Simulation summary

Task: estimate the RPBE result for the (101) surface of L10 FePd (P4/mmm).
Answer: DFT-RPBE OH adsorption energy -0.30 eV